r²SCAN run on Ni1 Pd1 Pt2 V2 (Pmm2, no. 25) finished: unit-cell volume (Z = 1) = 81.40 Å³
PBE run on Hf1 N2 Nb1 (I41/amd, no. 141) finished: unit cell volume (Z = 4) = 179.7 Å³, volume per atom = 11.23 Å³
r²SCANh run on Ga15 O32 Ti1 Zn8 (R-3m, no. 166) finished: cell volume V (hexagonal axes) = 1727 Å³, number of formula units Z = 3, volume per atom = 10.28 Å³
r²SCAN run on stannite Cu2CdSnS4 (I-42m) finished: cell volume (16 atoms) = 339.3 Å³
r²SCAN run on Cs1 O4 P1 Pb1 (Pnma, no. 62) finished: unit cell volume (Z = 4) = 513.2 Å³, volume per atom = 18.33 Å³
HSE06 run on La1 O8 Ru1 Sr3 Zn1 (Amm2, no. 38) finished: unit cell volume = 387.6 Å³, number of formula units Z = 2, volume per atom = 13.84 Å³
PBEsol run on LaMoN3 (Cmcm) finished: conventional cell volume = 296.8 Å³, number of atoms in the cell = 20
r²SCAN run on Ga4 Nb3 Ti1 (Pmm2, no. 25) finished: conventional cell volume = 131.1 Å³, number of formula units Z = 1, volume per atom = 16.39 Å³
r²SCAN+rVV10 run on Bi1 O6 Sr2 Ta1 (Pmm2, no. 25) finished: volume of the unit cell = 164.7 Å³, number of formula units Z = 1
PBEsol run on WSe3 (Pm-3m) finished: volume of the conventional unit cell (4 atoms) = 116.9 Å³, volume per atom = 29.21 Å³
SevenNet-l3i5 (machine-learned potential) run on Ca1 Se4 Sr1 (P4/mmm, no. 123) finished: volume of the conventional unit cell = 172.6 Å³, number of formula units Z = 1
r²SCAN+rVV10 run on Au1 La1 Te1 (P4/nmm, no. 129) finished: unit cell volume (Z = 2) = 172.6 Å³
r²SCAN run on Na2TeO4 (sodium tellurate) (Pbcn, no. 60) finished: unit cell volume = 363.4 Å³, number of formula units Z = 4, volume per atom = 12.98 Å³
MACE-MPA-0 (machine-learned potential) run on Ge1 O7 Si1 Sn1 Ti1 (P1, no. 1) finished: unit cell volume (11 atoms) = 139.8 Å³
PET-OMAD-S (machine-learned potential) run on hexagonal cesium magnesium chloride (P63/mmc, no. 194) finished: conventional cell volume = 276.1 Å³, number of formula units Z = 2, volume per atom = 27.61 Å³
r²SCAN+D3(BJ) run on S1 Sb4 Se3 Te2 (Cm, no. 8) finished: unit cell volume = 566.7 Å³, number of formula units Z = 2, volume per atom = 28.33 Å³
r²SCAN+D3(BJ) run on Al6Se5S (Cm) finished: conventional cell volume = 584.2 Å³, number of formula units Z = 2
PET-OMat-S (machine-learned potential) run on K2ZrF6 (P-62m) finished: volume of the unit cell = 130.6 Å³, number of formula units Z = 1
PBEsol run on B2 ScPd finished: unit cell volume (2 atoms) = 34.87 Å³
HSE06 run on Nb1 O6 Sc1 Sr2 (Fm-3m, no. 225) finished: volume of the conventional unit cell (Z = 4) = 528.3 Å³
SevenNet-l3i5 (machine-learned potential) run on Na4 O5 W1 (I4, no. 79) finished: unit cell volume (Z = 2) = 267.6 Å³, volume per atom = 13.38 Å³
PET-MAD-S 1.6+D3(BJ) (machine-learned potential) run on S1 Se3 Si2 (Cm, no. 8) finished: unit cell volume = 327.9 Å³, number of formula units Z = 2
PBE run on NdTiN2 (R-3m) finished: volume of the conventional unit cell (hexagonal axes) = 153.5 Å³, number of atoms in the cell = 12
BEEF-vdW run on Hf4 N4 Ru1 (I4/m, no. 87) finished: cell volume V (18 atoms) = 226.4 Å³
PBEsol run on Na6AsPS8 (Pm) finished: unit cell volume (Z = 1) = 420.0 Å³
r²SCAN run on Cu1 In2 O4 W1 (P1, no. 1) finished: volume of the unit cell (Z = 9) = 969.8 Å³, volume per atom = 13.47 Å³
r²SCAN run on gamma-CuTi-type TiAg finished: unit cell volume (Z = 2) = 68.66 Å³
r²SCAN run on Cu16 Mg1 Ni47 (I4/mmm, no. 139) finished: volume of the unit cell (Z = 2) = 1377 Å³
r²SCAN run on Mg1 O6 Sr1 Te2 (Pnma, no. 62) finished: volume of the conventional unit cell = 663.6 Å³, number of atoms in the cell = 40
PET-OMat-S (machine-learned potential) run on Co2 Pt1 (P-3m1, no. 164) finished: cell volume V (3 atoms) = 38.37 Å³
HSE06 run on delafossite ScAgO2 (R-3m) finished: unit cell volume (hexagonal axes) = 166.2 Å³, number of formula units Z = 3, volume per atom = 13.85 Å³
HSE06 run on O18 Sr5 Tl1 Zn12 (Pm, no. 6) finished: volume of the conventional unit cell = 898.6 Å³, number of atoms in the cell = 72